Calculated properties

## α-SiZr (Pnma, #62)
PET-MAD-S 1.6 (machine-learned potential) results
volume of the conventional unit cell: 141.6 Å³
number of atoms in the cell: 8

## PtTa (P4/mmm, #123)
EAM (force field) results
remark: doubtful: it relaxed to a cell whose proportions differ from the given one's by over 8%
volume of the conventional unit cell: 33.16 Å³
number of formula units Z: 1

## B6Nb2Ru (P6/mmm, #191)
DFT-r2SCAN results
volume of the conventional unit cell: 81.00 Å³
number of atoms in the cell: 9

## CaMgSi2O6 (R-3)
DFT-PBEsol results
volume of the conventional unit cell (hexagonal axes): 335.3 Å³
number of formula units Z: 3
volume per atom: 11.18 Å³